TiW (space group P4/nmm) | PET-OMat-S (machine-learned potential) | lowest optical phonon at the zone centre (negative if imaginary) 131.0 cm⁻¹
monoclinic SnCdCu2TeSe3 (space group Cm, #8), selenium antisite on the tellurium site (Se(Te)), in the growth that favours it most | r2SCAN+rVV10 with HSE06 band edges | formation energy with Fermi level at valence band top (charge 0) -0.06 eV
monoclinic ThAg2Cs2Se4 (space group C2/m, #12) | HSE06 hybrid DFT | calculated least direct gap 1.93 eV | calculated band gap with spin-orbit coupling 1.90 eV | calculated least direct gap with spin-orbit coupling 1.90 eV
tetragonal RuMnYGe2 (space group I-4m2, #119) | r2SCAN meta-GGA | bulk modulus 126 GPa
tetragonal Al4PAsSb2 (space group P-4m2, #115) | PET-OMat-S (machine-learned potential) | lowest optical phonon at the zone centre (negative if imaginary) 59.39 cm⁻¹
melt-quenched amorphous Al-O-N (42.9 at.% O and 14.3 at.% N, balance Al), aluminum monovacancy (V(Al)), mean over sites | HSE06 hybrid DFT (remark: this method missed its lab check in oxides; a learned potential made the glass) | vertical level above valence band (charge -1 to -2) 3.33 eV | vertical level below conduction band (charge -1 to -2) 1.31 eV | vertical level above valence band (charge -2 to -1) 0.55 eV | vertical level below conduction band (charge -2 to -1) 3.95 eV | vertical level above valence band (charge -2 to -3) 3.78 eV | vertical level below conduction band (charge -2 to -3) 0.72 eV
hexagonal Al3PtNb2 (space group P63/mmc, #194) | OFR2 | volume 15.4 Å³/atom
C17H14AgClN2O5 (space group P21/m) | r2SCAN with spin–orbit coupling | valence spin splitting 0.00 meV | valence spin splitting coefficient α 0.00 eV Å | conduction spin splitting 0.00 meV | conduction spin splitting coefficient α 0.00 eV Å
Y2Mo2O7 (space group I41/amd), C substituting for O (next to 4 Y), 1 in 28 | HISS | net spin moment of the cell 14 μB | largest spin moment on one atom 1.266 μB
spinel nickel germanate | r2SCAN+U | Debye mean of the sound speeds 4.35 km/s | highest sound speed in any direction 7.49 km/s | lowest sound speed in any direction 3.69 km/s | acoustic impedance of a polycrystal 44.6 MRayl | least lattice thermal conductivity at 300 K by Cahill's model 1.40 W/(m K)
monoclinic SrLaO4 (space group Cm, #8) | HSE06 hybrid DFT | calculated least direct gap 2.08 eV
triclinic C7H11MnN5O7 (space group P-1, #2) | HSE06 hybrid DFT | calculated least direct gap 3.83 eV